DFT results

Compound  Method  Remark  Result
boron suboxide (01-12) covered by calcium titanate (010)  r²SCAN+rVV10  -  work of separation W_sep 2.49 J m⁻²; shortest interatomic distance across the interface 1.43 angstrom
hexagonal molybdenum ditelluride (0001) covered by nickel disilicide (110)  r²SCAN+rVV10  this method failed a lab check: work of separation  work of separation W_sep 0.416 J m⁻²
lanthanum oxytelluride (103) covered by magnesium(0001)  r²SCAN+rVV10  this method failed a lab check: work of separation  work of separation W_sep 0.780 J m⁻²
P-3m1 Co2AlSi2(01-11) on Fm-3m NaBr(100)  r²SCAN+rVV10  this method failed a lab check: work of separation  work of separation W_sep 0.298 J m⁻²
F-43m CdSe(110) on I-42d CuInTe2(110)  r²SCAN+rVV10  -  ideal work of separation 0.91 J m⁻²; shortest interatomic distance across the interface 2.40 angstrom; interface dipole 0.15 eV
I4/mmm Ba2SnO4(001) on Pnma PrScO3(101)  r²SCAN+rVV10  -  work of separation W_sep 2.23 J m⁻²; shortest interatomic distance across the interface 2.08 angstrom; interface dipole -1.25 eV
molybdenum(110) coating on indium oxide (110) (bixbyite structure)  r²SCAN+rVV10  this method failed a lab check: a work of adhesion's change between two substrates  work of separation W_sep 2.50 J m⁻²; adhesion work (no more than twice the surface energy of the metal) 2.50 J m⁻²; wetting angle θ 105 deg
P63/mmc WSe2(0001) on Pm-3m KMgH3(100)  r²SCAN+rVV10  -  work of separation W_sep 0.21 J m⁻²; shortest interatomic distance across the interface 3.24 angstrom; interface dipole 0.56 eV
strontium(001) coating on molybdenum monocarbide (10−11) (tungsten carbide structure)  r²SCAN+rVV10  -  work of separation W_sep 1.70 J m⁻²; adhesion work (no more than twice the surface energy of the metal) 0.84 J m⁻²; wetting angle θ 0 deg; metal–substrate distance 2.44 angstrom
gadolinium orthogallate (100) covered by gadolinium stannate (110)  r²SCAN+rVV10  -  work of separation W_sep 1.20 J m⁻²; shortest interatomic distance across the interface 2.12 angstrom; interface dipole -0.570 eV
F-43m ZnTe(110) on Fm-3m LiI(100), fit 3  r²SCAN+rVV10  -  work of separation W_sep 0.259 J m⁻²; shortest interatomic distance across the interface 2.80 angstrom; interface dipole 0.569 eV
copper gallium sulfide (101) covered by zinc tin antimonide (101)  r²SCAN+rVV10  -  work of separation W_sep 0.794 J m⁻²; shortest interatomic distance across the interface 2.36 angstrom; interface dipole -0.126 eV
Zr5Si3(10-10) covered by cobalt disilicide (111)  r²SCAN+rVV10  -  work of separation W_sep 3.81 J m⁻²; shortest interatomic distance across the interface 2.54 angstrom; ΔΦ (CoSi2 relative to Zr5Si3) 1.60 eV
Pm-3m TaIr3(100) on Fm-3m MgO(100)  r²SCAN+rVV10  this method failed a lab check: work of separation  work of separation W_sep 1.17 J m⁻²
Ag2ZnSiS4(010) covered by cobalt monoboride (001)  r²SCAN+rVV10  this method failed a lab check: work of separation  work of separation W_sep 1.37 J m⁻²
R-3m AgScO2(0001) on P-6c2 BaTiSi3O9(0001)  r²SCAN+rVV10  -  work of separation W_sep 1.14 J m⁻²; shortest interatomic distance across the interface 2.03 angstrom; interface dipole -1.47 eV
PtCoO2(0001) covered by copper(111)  r²SCAN+rVV10  -  work of separation W_sep 5.00 J m⁻²; shortest interatomic distance across the interface 2.40 angstrom; ΔΦ (Cu relative to PtCoO2) -0.275 eV
ErMg(100) covered by Ti8C5(01-12)  r²SCAN+rVV10  -  work of separation W_sep 2.29 J m⁻²; shortest interatomic distance across the interface 2.49 angstrom; ΔΦ (Ti8C5 relative to ErMg) 0.84 eV
hexagonal molybdenum ditelluride (0001) covered by hexagonal copper(I) iodide (10-10)  r²SCAN+rVV10  -  work of separation W_sep 0.178 J m⁻²; shortest interatomic distance across the interface 2.58 angstrom; interface dipole 0.294 eV
lanthanum fluoride selenide (10-10) covered by lanthanum nitride (100)  r²SCAN+rVV10  -  work of separation W_sep 0.49 J m⁻²; shortest interatomic distance across the interface 2.40 angstrom; interface dipole -0.45 eV
Sc(0001) on HfO2(101) (tetragonal zirconia structure)  r²SCAN+rVV10  this method failed its lab check  work of separation W_sep 2.17 J m⁻²; adhesion work (no more than twice the surface energy of the metal) 2.17 J m⁻²; wetting angle θ 63 deg
silicon(110) covered by InGaP2(112) [zincblende (110)], lattice match 2  r²SCAN+rVV10  -  ideal work of separation 2.67 J m⁻²; shortest interatomic distance across the interface 2.26 angstrom; interface dipole -0.27 eV
Fm-3m YH2(111) on Fm-3m ZrO2(111)  r²SCAN+rVV10  this method failed a lab check: work of separation  work of separation W_sep 1.97 J m⁻²
hexagonal zinc sulfide (10-10) covered by titanium digermanide (111)  r²SCAN+rVV10  this method failed a lab check: work of separation  work of separation W_sep 0.660 J m⁻²